Simulation summary

Al$_{2}$GaIn$_{3}$PN$_{5}$ (space group Cm) by DFT (r2SCAN) => unit-cell volume (24 atoms) 343.2 Å³, volume per atom 14.30 Å³
SnSi$_{2}$O$_{6}$ (space group C222) by MACE-MPA-0 (machine-learned potential) => unit-cell volume (18 atoms) 296.7 Å³, volume per atom 16.49 Å³
NaLi3TiO4 (space group I41/a) by r2SCAN+rVV10 => unit-cell volume 1567 Å³, number of atoms in the cell 144
niobium tantalum molybdenum boride (NbTa$_{2}$MoB$_{4}$) (space group Amm2) by r2SCAN+D3(BJ) => unit-cell volume 174.4 Å³, number of formula units Z 2
BaLaBiSeS3 (space group Pnma) by DFT (r2SCAN) => unit-cell volume (Z = 4) 783.2 Å³
barium copper oxide (Ba$_{2}$Cu$_{2}$O$_{3}$) (space group C2/m) by DFT (r2SCAN) => unit-cell volume (14 atoms) 295.5 Å³, volume per atom 21.11 Å³
P$_{2}$O (space group Pnma) by r2SCAN+D4 => unit-cell volume (Z = 4) 179.3 Å³
cobalt ruthenium fluoride (CoRuF$_{6}$) (space group R-3) by r2SCAN+U => unit-cell volume (hexagonal axes, 24 atoms) 299.0 Å³, volume per atom 12.46 Å³
rhodium zinc arsenide (RhZn$_{3}$As$_{3}$) (space group P1) by r2SCAN+rVV10 => unit-cell volume (70 atoms) 1269 Å³, volume per atom 18.13 Å³
Ba2ZnCd (space group Fm-3m) by MS1 => unit-cell volume 580.7 Å³, number of formula units Z 4
MgHg$_{3}$Ir$_{2}$Cu$_{6}$ intermetallic (space group R3m) by DFT (r2SCAN) => unit-cell volume (hexagonal axes) 540.7 Å³, number of formula units Z 3, volume per atom 15.02 Å³
Ba2CoMnO6 (space group C2/m) by r2SCAN+U => unit-cell volume (Z = 2) 270.8 Å³, volume per atom 13.54 Å³
fergusonite LuNbO4 (space group C2/c) by r2SCAN+rVV10 => unit-cell volume (24 atoms) 281.5 Å³, volume per atom 11.73 Å³
Cr5NiTe6 (space group P-3m1) by DFT (PBE) => unit-cell volume 263.8 Å³, number of formula units Z 1, volume per atom 21.98 Å³
ordered In$_{1.5}$Ga$_{0.5}$S$_{3}$ (space group R3) by DFT (r2SCAN) => unit-cell volume (hexagonal axes, 30 atoms) 636.8 Å³, volume per atom 21.23 Å³
yttrium chromium cobalt oxide (Y$_{2}$CrCoO$_{6}$) (space group P-6m2) by DFT (PBEsol) => unit-cell volume 119.8 Å³, number of atoms in the cell 10
silicon monosulfide (SiS) (space group P2$_{1}$/c) by HSE06+D3 => unit-cell volume (8 atoms) 170.2 Å³, volume per atom 21.28 Å³
Zr5NbC5 (space group C2/m) by r2SCAN+D3(BJ)-ATM => unit-cell volume (Z = 2) 302.1 Å³, volume per atom 13.73 Å³
barium iridium phosphide (BaIrP) (space group Cmce) by DFT (PBEsol) => unit-cell volume (Z = 8) 577.8 Å³
Ruddlesden-Popper ZrSr$_{2}$O$_{4}$ (space group I4/mmm) by optB88-vdW => unit-cell volume 221.0 Å³, number of atoms in the cell 14
La$_{4}$NSe$_{2}$S (space group P2/m) by r2SCAN+rVV10 => unit-cell volume (Z = 1) 199.0 Å³
face-centered cubic tungsten by DFT (r2SCAN) => unit-cell volume 65.03 Å³, number of atoms in the cell 4, volume per atom 16.26 Å³
ruthenium nitride (RuN$_{4}$) (space group P-1) by hybrid DFT (HSE06) => unit-cell volume 41.77 Å³, number of atoms in the cell 5, volume per atom 8.353 Å³
ordered Zr$_{2}$Al$_{0.5}$In$_{0.5}$ (space group Pmmn) by PET-OMat-S (machine-learned potential) => unit-cell volume (12 atoms) 259.2 Å³
indium gallium aluminum phosphide (InGa$_{2}$Al$_{2}$P$_{5}$) (space group Cm) by PET-OMat-S (machine-learned potential) => unit-cell volume 437.3 Å³, number of formula units Z 2
ordered Hf$_{0.5}$Zr$_{0.5}$O$_{2}$ (space group I4$_{1}$/a) by DFT (PBE) => unit-cell volume (24 atoms) 274.5 Å³, volume per atom 11.44 Å³
rock-salt ytterbium monoxide by DFT (PBE) (remark: doubtful) => unit-cell volume 106.1 Å³, number of atoms in the cell 8
Sc$_{4}$TeS$_{2}$ (space group Cmcm) by DFT (PBEsol) => unit-cell volume (Z = 4) 550.5 Å³
barium strontium hafnium oxide (BaSr$_{2}$Hf$_{3}$O$_{9}$) (space group P4/mmm) by DFT (r2SCAN) => unit-cell volume (15 atoms) 210.5 Å³
GeHf$_{3}$O$_{8}$ (space group R3m) by DFT (PBEsol) (remark: doubtful) => unit-cell volume (hexagonal axes, 36 atoms) 982.9 Å³, volume per atom 27.30 Å³
Cu$_{3}$Sn intermetallic (space group P6$_{3}$/mmc) by DFT (r2SCAN) => unit-cell volume (Z = 2) 112.7 Å³
Ti$_{3}$Fe$_{4}$In intermetallic (space group P4/mmm) by DFT (PBEsol) => unit-cell volume 103.1 Å³, number of atoms in the cell 8, volume per atom 12.89 Å³